{"compound": "WMoSe4", "space_group": "P-6m2", "system": "temperature: 600 K", "method": "r2SCAN+rVV10", "median group velocity of heat-carrying phonons along the direction of highest thermal conductivity [km/s]": 2.3, "median heat-carrier lifetime in the most thermally conductive direction [ps]": 19}
{"compound": "Rb2SiAs2", "space_group": "Ibam", "system": "temperature: 300 K", "method": "r2SCAN+rVV10", "median group velocity of heat-carrying phonons along the direction of highest thermal conductivity [km/s]": 2.3, "median heat-carrier lifetime in the most thermally conductive direction [ps]": 7.4}
{"compound": "Na4RuH6", "space_group": "R-3c", "system": "temperature: 300 K", "method": "r2SCAN meta-GGA", "v_median of heat-carrying phonons [km/s]": 2.6}